CoV<sub>3</sub>O<sub>8</sub> [Iba2] by r²SCAN+U => shear modulus G 48 GPa, Young's modulus E 126 GPa
ScTi<sub>2</sub>Sn [Cmcm] by DFT (PBEsol) => shear modulus G 51 GPa, Young's modulus E 129 GPa
YSc<sub>2</sub>AlN [P4/mmm] by DFT (r2SCAN) => shear modulus G 83.1 GPa, Young's modulus E 198 GPa, Poisson's ratio 0.19, theoretical density 3.92 g/cm^3, hydrostatic bulk modulus 106 GPa, universal anisotropy 0.07
ScRu<sub>4</sub>Ga<sub>3</sub> [Pmmm] by DFT (r2SCAN) => shear modulus G 93.1 GPa, Young's modulus E 242 GPa, Poisson's ratio 0.30, theoretical density 9.66 g/cm^3, hydrostatic bulk modulus 198 GPa, universal anisotropy 0.07
MgPd<sub>6</sub>In [I4mm] by DFT (r2SCAN) => shear modulus G 45.5 GPa, Young's modulus E 124 GPa, Poisson's ratio 0.36, theoretical density 10.4 g/cm^3, hydrostatic bulk modulus 152 GPa, universal anisotropy 1.8
Mn<sub>3</sub>Ir [P6<sub>3</sub>/mmc] by DFT (r2SCAN) => shear modulus G 56 GPa
La<sub>2</sub>Sc<sub>4</sub>Ge<sub>3</sub>O<sub>2</sub> [I4/mmm] by DFT (r2SCAN) => shear modulus G 61.2 GPa, Young's modulus E 150 GPa, Poisson's ratio 0.22, theoretical density 5.29 g/cm^3, hydrostatic bulk modulus 88.3 GPa, universal anisotropy 0.42
CuMgRhF<sub>6</sub> [P4<sub>2</sub>nm] by DFT (r2SCAN) => shear modulus G 27.7 GPa, Young's modulus E 76.4 GPa, Poisson's ratio 0.38, theoretical density 4.75 g/cm^3, hydrostatic bulk modulus 104 GPa, universal anisotropy 2.0
BaCu<sub>2</sub>Si [P6<sub>3</sub>/mmc] by DFT (r2SCAN) => shear modulus G 27.5 GPa, Young's modulus E 72.4 GPa, Poisson's ratio 0.31, theoretical density 5.72 g/cm^3, hydrostatic bulk modulus 62.9 GPa, universal anisotropy 3.6
AlTa<sub>2</sub>O<sub>6</sub> [P4<sub>2</sub>/mnm] by DFT (r2SCAN) => shear modulus G 131 GPa, Young's modulus E 336 GPa, Poisson's ratio 0.28, theoretical density 8.36 g/cm^3, hydrostatic bulk modulus 258 GPa, universal anisotropy 0.87
BaTa<sub>3</sub>Se<sub>6</sub> [P6<sub>3</sub>/mcm] by r²SCAN+rVV10 => shear modulus G 33.5 GPa, Young's modulus E 84.5 GPa, Poisson's ratio 0.26, theoretical density 7.41 g/cm^3, hydrostatic bulk modulus 57.9 GPa, universal anisotropy 0.95
Th2Zn17-type Sm<sub>2</sub>Fe<sub>15</sub>Al<sub>2</sub> by DFT (r2SCAN) => shear modulus G 63.1 GPa, Young's modulus E 161 GPa, Poisson's ratio 0.28, theoretical density 7.33 g/cm^3, hydrostatic bulk modulus 120 GPa, universal anisotropy 0.02